Calculations on Cd1 Hg1 S4 Zn2 [C2] with Stillinger-Weber (force field) yield a cell volume V of 356.5 Å³, a number of formula units Z of 2 and a volume per atom of 22.28 Å³.
Calculations on Cu5 Mg3 O8 [Pm] with PBEsol yield a unit-cell volume (16 atoms) of 181.8 Å³ and a volume per atom of 11.36 Å³.
With r²SCAN, we obtain for Ga2 Ni1 Zn1 [Cmcm] a volume of the unit cell of 224.2 Å³ and a number of formula units Z of 4.
With PBE, we obtain for CuPd2AuSn2 [P-3m1] a cell volume of 106.1 Å³ and a number of atoms in the cell of 6.
With BEEF-vdW, we obtain for Ga1 In3 [I4/mmm] a unit-cell volume of 213.7 Å³ and a number of atoms in the cell of 8.
Calculations on α-molybdenum(VI) oxide [Pnma] with vdW-DF2 yield a volume of the conventional unit cell (16 atoms) of 221.1 Å³ and a volume per atom of 13.82 Å³.
With PET-OMAD-S+D3(BJ) (machine-learned potential), we obtain for ferroelectric orthorhombic hafnia a volume of the conventional unit cell (Z = 4) of 129.0 Å³.
With LDA, we obtain for Mo2 S5 Se1 Sn1 [Cm] a unit cell volume (18 atoms) of 350.2 Å³ and a volume per atom of 19.46 Å³.
With PBEsol, we obtain for In1 P1 Sn1 [F-43m] a unit-cell volume of 315.6 Å³ and a number of formula units Z of 4.
Calculations on Cu2 Pt1 Ti1 [F-43m] with PBEsol yield a volume of the conventional unit cell (16 atoms) of 215.8 Å³.
Calculations on beta-beryllium oxide with rSCAN yield a cell volume V of 56.65 Å³ and a number of formula units Z of 4.
With PET-OMat-S (machine-learned potential), we obtain for SrPtZnGa [R3m] a unit cell volume (hexagonal axes) of 278.6 Å³ and a number of atoms in the cell of 12.
With GFN1-xTB (tight binding), we obtain for B3 In1 N3 P1 [Amm2] a unit cell volume of 358.8 Å³ and a number of atoms in the cell of 16.
Calculations on S1 Se1 Sn2 [R-3m] with PET-OMat-S (machine-learned potential) yield a cell volume (hexagonal axes) of 316.4 Å³, a number of formula units Z of 3 and a volume per atom of 26.36 Å³.
With r²SCAN+U, we obtain for CoTiO3F [Cc] a unit cell volume of 252.7 Å³ and a number of atoms in the cell of 24.
Calculations on Hf3 O10 Zr2 [I4/mmm] with PBEsol yield a unit cell volume of 319.8 Å³ and a number of formula units Z of 2.